Computed values

[r2SCAN's bands fitted to HSE06's (with spin-orbit coupling)] GaInZn2O5 (P63/mmc): electronic band gap used (HSE06 hybrid functional, spin-orbit effects included) = 3.05 eV
[r2SCAN's bands fitted to HSE06's (with spin-orbit coupling)] MgZn3Se4 (I-42m): electronic band gap used (HSE06 hybrid functional, spin-orbit effects included) = 2.62 eV
[r2SCAN's bands fitted to HSE06's (with spin-orbit coupling)] Al2Bi4S9 (P-3c1): electronic band gap used (HSE06 hybrid functional, spin-orbit effects included) = 0.92 eV
[r2SCAN's bands fitted to HSE06's (with spin-orbit coupling)] chalcopyrite-type zinc germanium diphosphide, temperature: 300, bands: hse06, carriers: holes, doping: 19: electronic band gap used (HSE06 hybrid functional, spin-orbit effects included) = 1.92 eV
[r2SCAN's bands fitted to HSE06's (with spin-orbit coupling)] Cu9Sc5Se12 (P31m), temperature: 300, bands: hse06, carriers: electrons, doping: 19: electronic band gap used (HSE06 hybrid functional, spin-orbit effects included) = 0.88 eV
[r2SCAN's bands fitted to HSE06's (with spin-orbit coupling)] InScO3 (R-3): electronic band gap used (HSE06 hybrid functional, spin-orbit effects included) = 4.88 eV